First-principles data

crystal; space group; case; functional; r2SCAN electron-phonon resistivity at 300 K in the lowest-resistivity direction, including any SOC correction [μΩ-cm]; ρ_max/ρ_min over directions (r2SCAN, SOC-corrected where applicable); electrical resistivity due to phonon scattering at 77 K in the Ziman approximation, using r2SCAN with any correction for spin-orbit interaction [μΩ-cm]; r2SCAN phonon-limited temperature coefficient of resistivity α at 300 K with any correction for spin-orbit coupling [% per K]; electron Drude lifetime τ_D at T = 300 K from r2SCAN, with spin–orbit correction if any [fs]; intraband plasma energy at the r2SCAN level [eV]
cubic Sc3MgO (scandium magnesium oxide); Pm-3m; spin-orbit: if heavy; DFT (r2SCAN); 27.90; 1.00; 2.42; 0.403; 21.7; 2.84